## CaGeO3 perovskite [Pnma]
r2SCANh results
elastic constant C33: 365 GPa
elastic constant C44: 140 GPa
elastic constant C66: 155 GPa

## La2CoAuC [P4/mmm]
r2SCAN results
states at Fermi level with spin-orbit coupling: 0.49 per eV per atom

## Ba(PF6)2 [P1]
r2SCAN+rVV10 results
electron mass within layers: 0.66 m_e
electron density of states mass: 0.73 m_e
effective density of conduction states at 300 K: 1.6e+19 per cm³
distance to the next conduction band: 1.18 eV
hole mass: 49 m_e
hole density of states mass: 31 m_e

## SrCoZnGe2 [I-4m2]
r2SCAN results
electrons per atom (filled shells, Ge 4p): 3.6
band centre from the Fermi level (filled shells, Ge 4p): -2.94 eV

## D03 W3Ta, at T = 600 K
r2SCAN results
cubic forces at classical thermal displacements percent of harmonic: 10
four phonon percent of heat carrying phonons scattering: 19
tunnelling percent of conductivity: 0.00

## Si5O25P6 [R-3], N_O, frac. coords [0.02, 0.82, 0.41], Wyckoff symbol 18f
r2SCAN with HSE06 band edges results
emission width at 300 K (electron capture at charge 0): 0.94 eV

## C2H4LiO5P [P21/c]
r2SCAN+rVV10 results
electron effective mass: 7.00 m_e

## Ti6BTe2 [P-62m]
r2SCAN results
density: 6.14 g/cm³

## InMg2AgTe4 [I-4]
r2SCAN+rVV10 results
formation energy: -0.67 eV/atom

## double perovskite IrZnLa2O6(010) surface, 2 O termination above La, from the bulk band edges
r2SCAN results
surface ionization energy: 4.75 eV

## C18H20CuN4O6 [P-1]
r2SCAN+rVV10 results
field gradient Vzz (Cu): -5.70 ×10²¹ V/m²
field gradient's asymmetry (Cu): 0.28
quadrupole coupling size (Cu): 30.3 MHz
highest NQR line (Cu): 15.3 MHz

## CrMg2SrN4 [Pmn21], electron carriers
r2SCAN + SOC results
Seebeck coefficient at 600 K (doping 1e+18 per cm³): -802 μV/K
Seebeck coefficient at 600 K (doping 1e+19 per cm³): -604 μV/K
Seebeck coefficient at 600 K (doping 1e+20 per cm³): -405 μV/K
Seebeck coefficient at 600 K (doping 1e+21 per cm³): -210 μV/K

## HfVMo [Imma], (110) surface
r2SCAN results
work function: 3.68 eV

## Cu2LaBa2TlO7 [Pmm2]
r2SCAN results
bulk over shear modulus: 2.05
longitudinal sound speed: 4.98 km/s
transverse sound speed: 2.71 km/s
mean sound speed: 3.02 km/s
Debye temperature: 365 K
minimum lattice thermal conductivity: 0.95 W/(m K)

## BiLi2S3 [P-1]
r2SCAN results
volume: 21.8 Å³/atom

## Pd5ScAs [P4/mmm]
PBEsol results
bulk modulus: 170 GPa